DFT results

## ordered inverse spinel dimagnesium titanate, magnesium on the titanium site ($\mathrm{Mg_{Ti}}$)
r2SCAN with HSE06 band edges results
remark: further charges may be stable
(-/2-) CTL above the VBM: 2.17 eV
(-/2-) CTL below the CBM: 3.07 eV

## α-Al2O3 (R-3c), N on O's site next to N on O's site
HSE06 results
(-/2-) CTL above the VBM: 3.70 eV
(-/2-) CTL below the CBM: 4.40 eV

## rhombohedral ScRhF$_6$ (R$\bar{3}$, rhombohedral), missing fluorine atom ($\mathrm{V_{F}}$)
DD-RSH-CAM results
(+/0) CTL above the VBM: 3.84 eV
(+/0) CTL below the CBM: 4.37 eV
(0/-) CTL above the VBM: 7.07 eV
(0/-) CTL below the CBM: 1.14 eV

## Ge4SeS3 (P-1), Se vacancy
DD-RSH-CAM results
(2+/0) CTL above the VBM: 0.57 eV
(2+/0) CTL below the CBM: 1.05 eV
(0/-) CTL above the VBM: 1.06 eV
(0/-) CTL below the CBM: 0.57 eV
(-/2-) CTL above the VBM: 1.11 eV
(-/2-) CTL below the CBM: 0.52 eV

## ZnAl2Te4 (I-4), In on Zn's site
r2SCAN+rVV10 with HSE06 band edges results
remark: further charges may be stable
(+/-) CTL above the VBM: 1.83 eV
(+/-) CTL below the CBM: 0.61 eV

## bromellite (beryllia), gallium-on-beryllium substitution ($\mathrm{Ga_{Be}}$)
DD-RSH-CAM results
(+/-) CTL above the VBM: 8.65 eV
(+/-) CTL below the CBM: 3.06 eV
(-/3-) CTL above the VBM: 10.22 eV
(-/3-) CTL below the CBM: 1.49 eV

## CaGa4O7 (C2/c), Ga on Ca's site
DD-RSH-CAM results
remark: further charges may be stable
(+/0) CTL above the VBM: 5.68 eV
(+/0) CTL below the CBM: 0.84 eV
(0/-) CTL above the VBM: 5.81 eV
(0/-) CTL below the CBM: 0.71 eV

## Cd2OSe (I-42d), Co on Cd's site
HSE06 results
(+/0) CTL above the VBM: 0.20 eV
(+/0) CTL below the CBM: 0.64 eV

## tetragonal zinc gallium sulfide (P$\bar{4}$2m, tetragonal), gallium on the zinc site ($\mathrm{Ga_{Zn}}$)
DD-RSH-CAM results
remark: further charges may be stable
(+/-) CTL above the VBM: 3.66 eV
(+/-) CTL below the CBM: 0.10 eV

## 2H-zinc(II) selenide, missing selenium atom ($\mathrm{V_{Se}}$)
HSE06 results
(2+/0) CTL above the VBM: 1.41 eV
(2+/0) CTL below the CBM: 1.04 eV

## tetragonal barium yttrium tantalate, missing oxygen atom ($\mathrm{V_{O}}$), atomic position 4e: 0, 0, 0.26
HSE06 results
remark: further charges may be stable
(2+/+) CTL above the VBM: 3.51 eV
(2+/+) CTL below the CBM: 1.55 eV
(+/0) CTL above the VBM: 4.30 eV
(+/0) CTL below the CBM: 0.76 eV

## tetragonal K$_2$Mg$_2$AsP (P4mm, tetragonal), carbon-on-arsenic substitution ($\mathrm{C_{As}}$)
HSE06 results
(+/0) CTL above the VBM: 0.21 eV
(+/0) CTL below the CBM: 2.06 eV
(0/-) CTL above the VBM: 1.19 eV
(0/-) CTL below the CBM: 1.08 eV

## monoclinic Ca$_5$SeS$_4$ (C2/m, monoclinic), calcium self-interstitial ($\mathrm{Ca_{i}}$)
r2SCAN with HSE06 band edges results
remark: further charges may be stable
(2+/+) CTL above the VBM: 3.04 eV
(2+/+) CTL below the CBM: 0.19 eV
(+/0) CTL above the VBM: 3.18 eV
(+/0) CTL below the CBM: 0.05 eV

## triclinic Li$_8$Ta$_2$O$_9$ (P$\bar{1}$, triclinic), tantalum on the lithium site ($\mathrm{Ta_{Li}}$), 2i position, fractional coordinates 0.29, 0.63, 0.05
r2SCAN with HSE06 band edges results
remark: further charges may be stable
(2+/0) CTL above the VBM: 4.59 eV
(2+/0) CTL below the CBM: 0.98 eV

## Sr3GaN3 (P63/m), Sr on Ga's site
r2SCAN with HSE06 band edges results
(+/0) CTL above the VBM: 0.71 eV
(+/0) CTL below the CBM: 0.71 eV
(0/-) CTL above the VBM: 1.07 eV
(0/-) CTL below the CBM: 0.35 eV

## orthorhombic SrBiO$_2$Br (Cmcm, orthorhombic), selenium-on-bromine substitution ($\mathrm{Se_{Br}}$)
HSE06 results
(+/0) CTL above the VBM: 0.58 eV
(+/0) CTL below the CBM: 3.68 eV
(0/-) CTL above the VBM: 1.17 eV
(0/-) CTL below the CBM: 3.08 eV

## CaC2O4 (Pmna), C vacancy, site 4h at 0 0.43 0.93
HSE06 results
(2+/+) CTL above the VBM: 0.01 eV
(2+/+) CTL below the CBM: 4.92 eV
(+/0) CTL above the VBM: 1.17 eV
(+/0) CTL below the CBM: 3.76 eV
(0/-) CTL above the VBM: 4.11 eV
(0/-) CTL below the CBM: 0.82 eV

## beta-indium(II) selenide, missing selenium atom ($\mathrm{V_{Se}}$)
r2SCAN+rVV10 with HSE06 band edges results
(0/-) CTL above the VBM: 1.12 eV
(0/-) CTL below the CBM: 0.08 eV

## beta-cadmium diphosphide, missing phosphorus atom ($\mathrm{V_{P}}$), at (0.02, 0.02, 0.63) on the 8b Wyckoff position
DD-RSH-CAM results
remark: further charges may be stable
(+/0) CTL above the VBM: 1.05 eV
(+/0) CTL below the CBM: 1.15 eV
(0/-) CTL above the VBM: 1.16 eV
(0/-) CTL below the CBM: 1.04 eV

## NaPr(SeO4)2 (P-1), interstitial O
r2SCAN with HSE06 band edges results
remark: 4f levels left out
(-/2-) CTL above the VBM: 3.42 eV
(-/2-) CTL below the CBM: 2.36 eV

## orthorhombic CaSc$_2$S$_4$ (Pnma, orthorhombic), zirconium-on-scandium substitution ($\mathrm{Zr_{Sc}}$), Wyckoff 4c, x = 0.09, y = 0.25, z = 0.9
DD-RSH-CAM results
(+/0) CTL above the VBM: 2.33 eV
(+/0) CTL below the CBM: 0.35 eV

## baddeleyite-type hafnium dioxide, silicon–calcium defect pair ($\mathrm{Si_{Hf}}$–$\mathrm{Ca_{Hf}}$)
HSE06 results
remark: the host may rearrange around Ca_Hf–Si_Hf(+1); a lower state of Ca_Hf–Si_Hf(+1) may be missing; the host may rearrange around Ca_Hf–Si_Hf(0)
(+/0) CTL above the VBM: 0.56 eV
(+/0) CTL below the CBM: 5.12 eV

## rhombohedral Ba$_4$Nb$_2$TeO$_{12}$ (R3m, rhombohedral), niobium on the tellurium site ($\mathrm{Nb_{Te}}$)
HSE06 results
(+/-) CTL above the VBM: 0.86 eV
(+/-) CTL below the CBM: 3.57 eV

## elemental silicon, nickel–aluminum defect pair ($\mathrm{Ni_{i}}$–$\mathrm{Al_{Si}}$)
HSE06 results
(0/-) CTL above the VBM: 0.68 eV
(0/-) CTL below the CBM: 0.46 eV

## triclinic Y$_4$Hf$_3$O$_{12}$ (P$\bar{1}$, triclinic), chlorine-on-oxygen substitution ($\mathrm{Cl_{O}}$), 2i position, fractional coordinates 0.48, 0.12, 0.41
HSE06 results
remark: further charges may be stable
(+/0) CTL above the VBM: 4.94 eV
(+/0) CTL below the CBM: 1.17 eV
(0/-) CTL above the VBM: 4.95 eV
(0/-) CTL below the CBM: 1.17 eV

## layered perovskite distrontium titanate, niobium-on-titanium substitution ($\mathrm{Nb_{Ti}}$)
r2SCAN with HSE06 band edges results
remark: further charges may be stable; Its formation energy is below zero at every Fermi level, so either the crystal takes up this defect in bulk, or a competing phase that would limit it isn't listed
(+/0) CTL above the VBM: 3.52 eV
(+/0) CTL below the CBM: 0.00 eV

## Mg3V2O8 (R-3m), Si on V's site
HSE06 results
(0/-) CTL above the VBM: 1.07 eV
(0/-) CTL below the CBM: 3.91 eV

## Ba2BiInSe5 (Cmc21), Se vacancy, site 4a at 0 0.5 0.91
DD-RSH-CAM results
remark: further charges may be stable
(2+/0) CTL above the VBM: 1.21 eV
(2+/0) CTL below the CBM: 0.83 eV

## rhombohedral MgZnTeSe (R3m, rhombohedral), nitrogen-on-selenium substitution ($\mathrm{N_{Se}}$)
HSE06 results
(0/-) CTL above the VBM: 0.11 eV
(0/-) CTL below the CBM: 2.43 eV

## hafnium zirconate (Pc, monoclinic), lanthanum–carbon defect pair ($\mathrm{La_{Zr}}$–$\mathrm{C_{O}}$), compositionally ordered alloy
HSE06 results
(+/0) CTL above the VBM: 3.20 eV
(+/0) CTL below the CBM: 2.39 eV
(0/-) CTL above the VBM: 3.25 eV
(0/-) CTL below the CBM: 2.33 eV
(-/3-) CTL above the VBM: 3.74 eV
(-/3-) CTL below the CBM: 1.84 eV

## orthorhombic Zn$_2$TaN$_3$ (Cmc2$_1$, orthorhombic), missing zinc atom ($\mathrm{V_{Zn}}$)
HSE06 results
(-/2-) CTL above the VBM: 1.14 eV
(-/2-) CTL below the CBM: 2.36 eV

## triclinic dipotassium sodium citrate (P$\bar{1}$, triclinic), missing oxygen atom ($\mathrm{V_{O}}$), 2i position, fractional coordinates 0.41, 0.09, 0.2
HSE06 results
remark: further charges may be stable
(2+/+) CTL above the VBM: 0.17 eV
(2+/+) CTL below the CBM: 6.07 eV
(+/0) CTL above the VBM: 0.55 eV
(+/0) CTL below the CBM: 5.69 eV